Q: What does r²SCAN give for Sr6CaHf(BO3)6 [R-3]?
A: The incompressibility is 69 GPa.